formula	symmetry	case	method	remark	E_f [eV]
MgZn3Si2O8	Imm2	neutral O vacancy (next to 1 Mg, 2 Si and 1 Zn), 28-atom cell, from the pure elements	PBEsol+D3(BJ)	doubtful: it includes the strain energy of another functional's geometry	5.95
Bi₂AgPd₉	P4/mmm, No. 123	neutral O in an interstitial position, 24-atom cell, chemical potentials of the pure elements	HSE	doubtful: it includes the strain energy of another functional's geometry	1.60
ZnS	P3m1	neutral S vacancy, site 1c at 2/3 1/3 0.38, S-rich	r²SCAN	-	4.01
Ga2AlSb3	Pmm2	neutral Sb vacancy (site 1 of 4), 24-atom cell, from the pure elements	LDA	doubtful: it includes the strain energy of another functional's geometry	3.38
Co₂NbB	P2₁/c, No. 14	neutral missing B atom, B-rich conditions	r²SCAN	-	2.38
Y5Ni2As	Fmmm	neutral Y vacancy (3-fold site), 32-atom cell, from the pure elements	PET-OMat-S (machine-learned potential)	-	1.62
AlGa₃Au₄La₂	P4̄m2, No. 115	neutral missing Au atom, 1a site (0, 0, 0), Au-rich conditions	r²SCAN	-	1.33
ZrCdTlF₇	Cmcm, No. 63	neutral missing Tl atom, 40-atom cell, chemical potentials of the pure elements	GGA-PBEsol	-	3.26
triclinic Mo₂Ag₂O₇	-	neutral missing Ag atom, Wyckoff 2i, x = 0.21, y = 0.21, z = 0.23, silver-rich growth	r²SCAN	-	1.20
Ca3Mn2O7	Cmc21	neutral O vacancy, site 8b at 0.11 0.04 0.18, O-rich	r²SCAN+U	-	2.45
MoW₃S₂Se₆	P6̄m2, No. 187	neutral missing Se atom (site 2 of 3), 36-atom cell, chemical potentials of the pure elements	HSE	doubtful: it includes the strain energy of another functional's geometry	3.14
Ni₄MgO₈	R3̄m, No. 166	neutral missing Ni atom, Ni-rich growth, Wyckoff site 3b at x = 0, y = 0, z = 0.5	r²SCAN+U	-	5.51